Calculated properties

## In$_{3}$GaAs$_{3}$Bi in P4/mmm, no. 123
hybrid DFT (HSE06) results
density of states within about 0.2 eV of the Fermi energy: 0.425 states/eV per atom

## NaAs4O6At in P6/mmm
r2SCAN+rVV10 results
shortest As–O distance: 1.81 Å
shortest Na–O distance: 3.03 Å
shortest As–At distance: 3.65 Å

## KNaSeS in P3m1, no. 156
hybrid DFT (HSE06) results
calculated band gap E$_{g}$: 1.53 eV

## sodium octafluorotantalate in C2/c, no. 15
DFT (r2SCAN) results
compression modulus: 50 GPa

## francium cadmium telluride (Fr$_{2}$CdTe$_{2}$) in Ibam, no. 72
r2SCAN+rVV10 results
main component V$_{zz}$ of the EFG tensor at Fr: -7.86 ×10²¹ V/m²
electric field gradient asymmetry η at the francium nucleus: 0.99
main component V$_{zz}$ of the EFG tensor at Cd: -1.91 ×10²¹ V/m²
electric field gradient asymmetry η at the cadmium nucleus: 0.78
main component V$_{zz}$ of the EFG tensor at Te: -22.3 ×10²¹ V/m²
electric field gradient asymmetry η at the tellurium nucleus: 0.08

## Y3NiGa5 in P-62m
DFT (r2SCAN) results
density of electronic states at ε$_{F}$: 0.25 per eV per atom

## CaNi$_{3}$ intermetallic in R-3m, no. 166, neutral V$_\text{Ca}$, Ca-rich growth conditions, 6c site at fractional coordinates (0, 0, 0.14)
DFT (r2SCAN) results
energy of formation: 2.09 eV

## cesium potassium cadmium phosphide (CsKCd$_{2}$P$_{2}$) in P-3m1, no. 164
r2SCAN+rVV10 shifted to the HSE06 gap results
calculated absorption onset relative to the band gap: 0.02 eV
direct absorption onset at α = 10 μm⁻¹: 1.84 eV
direct absorption coefficient at 589 nm: 11 per μm
ideal solar cell efficiency for a 0.5 μm thick absorber with direct absorption only: 31.6 %

## barium strontium oxide (Ba$_{3}$Sr$_{4}$O$_{7}$) in Immm, no. 71, Ca$_\text{Sr}$ (site 2 of 2), substituted fraction x = 1/8
hybrid DFT (HSE06) results
lattice parameter a: 3.742 Å
lattice parameter b: 5.305 Å
lattice parameter c: 26.33 Å
mean dopant-site bond length (CN = 6): 2.559 Å
volumetric strain based on volume per atom: -1.172 %

## Sc2SbSe in Pnma
DFT (r2SCAN) results
ε$_{2}$^inter(0.5 eV): 29
ε$_{2}$^inter(0.75 eV): 20
ε$_{2}$^inter(1 eV): 15
ε$_{2}$^inter(1.25 eV): 11
ε$_{2}$^inter(1.5 eV): 8.9
ε$_{2}$^inter(2 eV): 7.9

## Sc4O3N in Pm-3m
DFT (r2SCAN) results
unscreened plasma frequency: 6.36 eV
RMS Fermi velocity: 7.20 ×10⁵ m/s
product of resistivity and mean free path: 8.89 ×10⁻¹⁶ Ω m²

## rock-salt manganese sulfide
DFT (r2SCAN) results
compression modulus: 84 GPa
experimental value: bulk modulus = 81 GPa (alabandite, isothermal, static compression)